sinoite (Si2N2O), C on the N site paired with a vacant N site / hybrid DFT (HSE06) (remark: C_N–v_N(0) can rearrange into a lower defect; C_N–v_N can rearrange into a lower defect; v_N can rearrange into a lower defect) / binding energy Eb (energy released on pairing) for C_N^{-} + Va_N^{+} ⇌ (C_N-Va_N)^{0} 1.35 eV
hexagonal BN, C on the B site paired with C on the N site / hybrid DFT (HSE06) / binding energy Eb (energy released on pairing) for Fermi level at the valence band maximum 0.94 eV / binding energy Eb (energy released on pairing) for Fermi level in the middle of the gap 2.87 eV / binding energy Eb (energy released on pairing) for Fermi level at the conduction band minimum 1.00 eV / binding energy Eb (energy released on pairing) for neutral pair from neutral constituents 4.06 eV
quartz-type GeO2, Si on the Ge site paired with Y on the Ge site / PBE0 (remark: Si_Ge–Y_Ge can rearrange into a lower defect; Y_Ge can rearrange into a lower defect) / binding energy Eb (energy released on pairing) for Si_Ge^{0} + Y_Ge^{0} ⇌ (Si_Ge-Y_Ge)^{0} 0.11 eV / binding energy Eb (energy released on pairing) for Si_Ge^{0} + Y_Ge^{-} ⇌ (Si_Ge-Y_Ge)^{-} 0.06 eV
cubic BAs (space group F-43m), C on As's site next to a vacancy of As / hybrid DFT (HSE06) (remark: C_As–v_As(-1) can rearrange into a lower defect; v_As(0) can rearrange into a lower defect) / binding energy Eb (energy released on pairing) for C_As^{-} + Va_As^{0} ⇌ (C_As-Va_As)^{-} 0.61 eV
4H-SiC, Sc on the Si site paired with a vacant Si site / hybrid DFT (HSE06) (remark: Sc_Si–v_Si(-1) can rearrange into a lower defect; Sc_Si–v_Si can rearrange into a lower defect; v_Si can rearrange into a lower defect) / binding energy Eb (energy released on pairing) for Fermi level in the middle of the gap -0.03 eV
beta-Ga2O3, Be on the Ga site paired with Be on the Ga site / DFT (r2SCAN) / binding energy Eb (energy released on pairing) for Be_Ga^{0} + Be_Ga^{0} ⇌ (Be_Ga-Be_Ga)^{0} 0.19 eV / binding energy Eb (energy released on pairing) for Be_Ga^{-} + Be_Ga^{0} ⇌ (Be_Ga-Be_Ga)^{-} 0.10 eV / binding energy Eb (energy released on pairing) for Be_Ga^{-} + Be_Ga^{-} ⇌ (Be_Ga-Be_Ga)^{2-} -0.31 eV
2H-WS2 (space group P63/mmc), Ta on the W site paired with a vacant W site / hybrid DFT (HSE06) (remark: Ta_W–v_W(-3) may not be converged; v_W(-3) may not be converged) / binding energy Eb (energy released on pairing) for Fermi level at the conduction band minimum -0.69 eV
anatase TiO2, N on the O site paired with an interstitial H atom / hybrid DFT (HSE06) (remark: N_O–H_i(+6) may not be converged) / binding energy Eb (energy released on pairing) for N_O^{5+} + H_i^{+} ⇌ (N_O-H_i)^{6+} -0.17 eV